First-principles data

compound, symmetry, theory, remark, EC − EF at the n-type dopability limit [eV]
WO3, P-421m, r²SCAN with HSE06 band edges, "The perfect crystal gains by a distortion that a defect or a carrier set off in another calculation, so it is probably unstable at 0 K, and these numbers are for the undistorted form", -1.27
AgInO₈S₂, C2/m, r²SCAN with HSE06 band edges, only lower bounds, 2.14